Ba6SnNb4O18 in R-3m, v_O defect, 18h site at (0.16, 0.84, 0.53) by DD-RSH-CAM (remark: further charges may be stable) => (+1/+2) level relative to the valence band maximum 4.23 eV, (+1/+2) level's depth below the conduction band minimum 1.62 eV, (0/+1) level relative to the valence band maximum 4.89 eV, (0/+1) level's depth below the conduction band minimum 0.96 eV
MgNH (magnesium imide) in P6/m, v_N defect, crystallographic position 6j, x/a = 0.14, y/b = 0.63, z/c = 0 by r²SCAN with HSE06 band edges (remark: further charges may be stable) => (0/+1) level relative to the valence band maximum 3.39 eV, (0/+1) level's depth below the conduction band minimum 0.12 eV
Th2S5 in Pbcn, P_S defect, on the 8d position, fractional coordinates 0.1, 0.4, 0.15 by r²SCAN with HSE06 band edges => (-1/0) level relative to the valence band maximum 0.52 eV, (-1/0) level's depth below the conduction band minimum 2.21 eV
CdI2-type hafnium disulfide, Ta_Hf defect by r²SCAN+rVV10 with HSE06 band edges => (0/+1) level relative to the valence band maximum 1.19 eV, (0/+1) level's depth below the conduction band minimum 0.67 eV
low quartz (silica), S_O–v_Si pair by PBE0 (remark: S_O–v_Si(-4) may not be converged) => (-4/-2) level relative to the valence band maximum 7.32 eV
a-Al40O60 (at.%), Ce_Al defect, mean of the individual site values by HSE06 (remark: this method failed its lab check; a learned potential made the glass) => (0/+1) level relative to the valence band maximum 2.46 eV, (0/+1) level's depth below the conduction band minimum 3.00 eV
γ-bismuth triborate, H_i defect by HSE06 => (-1/+1) level relative to the valence band maximum 3.86 eV, (-1/+1) level's depth below the conduction band minimum 1.08 eV
C6H6NNaO3S in P2_1/c, F_O defect, on the 4e position, fractional coordinates 0.09, 0.24, 0.46 by DD-RSH-CAM => (-1/+1) level relative to the valence band maximum 3.18 eV, (-1/+1) level's depth below the conduction band minimum 2.78 eV
Zn7P10 in Fdd2, N_P defect, Wyckoff site 16b, x = 0.04, y = 0.44, z = 0.86 by HSE06 => (-2/0) level relative to the valence band maximum 2.10 eV, (-2/0) level's depth below the conduction band minimum 0.01 eV
monoclinic zinc diarsenide, Ge_As defect, on the 4e position, fractional coordinates 0.39, 0.58, 0.72 by DD-RSH-CAM => (-1/0) level relative to the valence band maximum 0.03 eV, (-1/0) level's depth below the conduction band minimum 0.90 eV
β-Ga2O3 in C2/m, S on O's site next to Ti on Ga's site by PBE0 (remark: S_O–Ti_Ga(+5) may not be converged) => (+3/+5) level relative to the valence band maximum 1.35 eV
rutile germanium dioxide in P4_2/mnm, F_O–H_i pair by r2SCAN (remark: at or just beyond a band edge in HSE06) => (0/+2) level relative to the valence band maximum 2.88 eV